crystal & space group & system & functional & remark & volume [Å³ per atom] \\
\hline
rock-salt BaO & Fm-3m & -1% biaxial strain in the (001) plane & rigid-ion Morse (force field) & - & 20.4 \\
PF3 & #40 & - & r2SCAN+D3(BJ) & doubtful: two programs disagree under rev-vdW-DF2 & 16.3 \\
VRhCoIr intermetallic & #47 & biaxially strained by -0.8% in the (001) plane & PET-OMat-S (machine-learned potential) & - & 12.8 \\
scandium silver arsenide (ScAg5As) & #123 & biaxially strained by +2% in the (001) plane & HSE06 hybrid DFT & - & 19.9 \\
calcium lanthanum gold silicide (CaLaAuSi3) & #69 & - & r2SCAN meta-GGA & - & 21.9 \\
CsPm(SeO4)2 & #147 & - & r2SCAN meta-GGA & - & 20.0 \\
Ce4AuN4Br3 & Amm2 & - & r2SCAN meta-GGA & - & 20.2 \\
lanthanum magnesium oxide (La2MgO4) & #139 & - & r2SCAN meta-GGA & - & 13.6 \\
Cs2PbClBr5 & #107 & - & r2SCAN meta-GGA & - & 36.9 \\
Sr2Zr3O8 & C2/m & - & r2SCAN meta-GGA & - & 15.4 \\
nickel iron chloride (NiFe2Cl6) & #15 & - & r2SCAN+U+rVV10 & - & 21.0 \\
Ba2CrVSO5 & #107 & - & r2SCAN meta-GGA & not the ground state & 14.0 \\